Simulation summary

1. Ag2CdZrTe4 [I-42m]: PET-OMat-S (machine-learned potential) cell volume (Z = 2) 555.2 Å³
2. Al(SO4)(OH) [C2/c]: DFT (r2SCAN) cell volume 307.2 Å³, number of formula units Z 4
3. Cd2ZnS2Te [P3m1]: DFT (r2SCAN) cell volume 158.4 Å³, number of formula units Z 1, volume per atom 26.41 Å³
4. SrMg2AgSi [I4mm]: SevenNet-0 (machine-learned potential) cell volume (10 atoms) 242.0 Å³